CoNiKSe2 (C222); r2SCAN; conventional cell volume: 416.2 Å³; number of atoms in the cell: 20